formula  space group  functional  result  measured
ScTiTaO6  P21/c  r2SCAN meta-GGA  ρ 6.09 g/cm^3; energy relative to competing phases 8 meV/atom; E_coh 7.17 eV/atom  -
scheelite-type CaSeO4  -  optB86b-vdW  ρ 4.07 g/cm^3  density = 3.93 g/cm³ (tetragonal)